Simulation summary

Ag2In (C2/c)
functional: r2SCAN+rVV10
cell volume V (Z = 4): 222.0 Å³

TiRuAs (P-62m)
functional: r2SCAN+rVV10
unit-cell volume: 133.1 Å³
number of formula units Z: 3
volume per atom: 14.79 Å³

Ca5In2Sb6 (Pbam)
functional: r2SCAN+rVV10
volume of the unit cell (Z = 2): 786.0 Å³

Rb2AcYS4 (P2/m)
functional: PET-MAD-S 1.6 (machine-learned potential)
cell volume V: 240.2 Å³
number of formula units Z: 1

Bi2S2Te (I4/mmm)
functional: SevenNet-0 (machine-learned potential)
unit cell volume (10 atoms): 274.0 Å³
volume per atom: 27.40 Å³

Y3Si6N11 (P4bm)
functional: MACE-MPA-0 (machine-learned potential)
unit cell volume: 482.8 Å³
number of atoms in the cell: 40

caesium hydroxide (Cmc21)
functional: PBE0
cell volume: 229.8 Å³
number of atoms in the cell: 12

caesium silver bismuth chloride double perovskite
functional: DFT-r2SCAN
cell volume (40 atoms): 1266 Å³